[HSE06] amorphous La18.18O63.64Si18.18, Na interstitial (Na_{i}), site average (remark: this method failed its lab check; a learned potential made the glass; the carrier often lies away from the defect): donor level (+1/0) above Ev = 5.01 eV, donor level (+1/0) below Ec = 0.82 eV
[r2SCAN] Co5 Ti4 V1 [P4/mmm]: modulus of rigidity = 91.3 GPa, modulus of elasticity in tension = 232 GPa, transverse contraction ratio = 0.27, density ρ = 6.82 g/cm^3, bulk modulus under hydrostatic loading = 169 GPa, elastic anisotropy (universal index) = 0.01
[r2SCAN with HSE06 band edges] N3 Sc1 W1 [R3c], W-on-Sc antisite (WSc) (remark: further charges may be stable): triple donor level (+3/+2) above Ev = 2.42 eV, triple donor level (+3/+2) below Ec = 0.02 eV, double donor level (+2/+1) above Ev = 2.43 eV, double donor level (+2/+1) below Ec = 0.01 eV, donor level (+1/0) above Ev = 2.44 eV, donor level (+1/0) below Ec = 0.00 eV
[r2SCAN+rVV10 with HSE06 band edges] Al3 As5 Ba3 [R-3c], O on the As site (OAs), Wyckoff 18e, fractional coordinates (0.63, 0, 0.25), defect formation energy minimized over allowed chemical potentials: formation energy with the Fermi level at midgap = 1.12 eV